monoclinic InSbSe (Cm, #8) by HSE06 => ε_inf 11.4, refractive index (RI) 3.38, birefringence δ 0.472, normal-incidence reflectivity from ε_∞ 0.295, α_el 16.4 Å³ per formula unit
tetragonal Ba3Lu2O6 (I4/mmm, #139) by HSE06 => ε_inf 3.66, refractive index (RI) 1.91, birefringence δ 0.044, normal-incidence reflectivity from ε_∞ 0.098, α_el 22.2 Å³ per formula unit
orthorhombic CsTmCoS3 (Cmcm, #63) by HSE06 => ε_inf 4.79, refractive index (RI) 2.19, birefringence δ 0.342, normal-incidence reflectivity from ε_∞ 0.139, α_el 20.5 Å³ per formula unit
rhombohedral MgAl2Se2S2 (R-3m, #166) by r2SCAN and r2SCAN+rVV10 => ε_inf 4.86, ionic dielectric constant 3.07, refractive index (RI) 2.21, birefringence δ 0.094, normal-incidence reflectivity from ε_∞ 0.141, α_el 21.1 Å³ per formula unit
monoclinic CuAs2O6 (C2/m, #12) by r2SCAN and HSE06 => ε_inf 3.92, ionic dielectric constant 6.46, refractive index (RI) 1.98, birefringence δ 0.168, normal-incidence reflectivity from ε_∞ 0.108, α_el 10.5 Å³ per formula unit
fresnoite (Ba2TiSi2O8) by r2SCAN+U => ε_inf 3.15, lowest optical phonon frequency ω_opt(Γ) 45 cm-1, frequency of the highest optical mode at the Γ point (LO–TO splitting included) 1093 cm-1
BaSrAuP (F-43m) by r2SCAN and r2SCAN+rVV10 => ε_inf 15.6, ionic dielectric constant 16.8, refractive index (RI) 3.94, birefringence δ 0.000, normal-incidence reflectivity from ε_∞ 0.355, α_el 22.2 Å³ per formula unit
rhombohedral Na3Sc2(BO3)3 (R-3c, #167) by r2SCAN (remark: has imaginary modes) => ε_inf 2.78, refractive index (RI) 1.67, birefringence δ 0.039, normal-incidence reflectivity from ε_∞ 0.063, α_el 18.9 Å³ per formula unit, highest LO frequency of the IR-active modes 1422 cm-1